First-principles data

MgZn$_{2}$S$_{3}$ (Cmc2$_{1}$, no. 36) by MS1 → unit cell volume (Z = 4) 500.9 Å³
SnGeTe$_{3}$ (P-31m, no. 162) by rev-vdW-DF2 → unit-cell volume 316.3 Å³, number of formula units Z 2